Simulation summary

* MgTe2O5 in Pbcn, fluorine replacing oxygen, Wyckoff 8d, x = 0.19, y = 0.21, z = 0.18: r2SCAN with HSE06 band edges E(-1/+1) - E_VBM 1.94 eV, E_CBM - E(-1/+1) 1.42 eV